DFT results

[PBE] orthorhombic PdSi: cell volume V = 120.4 Å³, number of atoms in the cell = 8